r2SCAN+SOC run on FeNi2Rh3 (Cmmm, orthorhombic) finished: MCA constant = 1.69 MJ/m³, magnetic anisotropy energy (MAE) = 0.27 meV per magnetic atom, μ₀H_a = 3.7 T, dimensionless magnetic hardness (κ) = 1.27, theoretical maximum energy product = 264 kJ/m³, spin-only magnetisation = 1.15 T
HSE06 run on CaO7Si2V (C2, monoclinic) finished: maximum absolute local magnetic moment on V (atomic-sphere integration) = 0.80 μB
r²SCAN run on As3BiLa2Ni4 (P-4m2, tetragonal) finished: enthalpy of formation = -0.75 eV atom⁻¹
EAM (force field) run on Ni3Pt4Ta2(001) surface (C2/m, monoclinic), t_film = 22.6 Å finished: surface energy = 2.11 J m-2
r²SCAN run on AgAlO8Si3 (P-1, triclinic) finished: Ag RMS displacement per axis at 0 K = 0.054 Å, Al RMS displacement per axis at 0 K = 0.045 Å, Si RMS displacement per axis at 0 K = 0.043 Å, O RMS displacement per axis at 0 K = 0.062 Å
r2SCAN+U run on NaLaFeWO6 (P21) finished: electron DOS effective mass = 13 m_e, effective density of states for electrons at T = 300 K = 1.2e+21 cm⁻³, energy offset of the next same-spin conduction band = 0.00 eV, effective mass of a hole (m*h) = 6.6 m_e, density of states effective mass of holes = 15 m_e, Nv at 300 K = 1.5e+21 cm⁻³
r2SCAN+rVV10 run on AlIn2Sb3(001) surface (I-4m2, tetragonal), half a plane of In termination above Sb and Al, from the bulk band edges finished: E_vac − E_CBM = 3.84 eV
r²SCAN run on CuSe3Te4Y8 (R-3m, rhombohedral), neutral vacant Te site (site 2 of 2), 32-site supercell finished: DOS near EF (about ±0.4 eV) = 0.478 states/eV per atom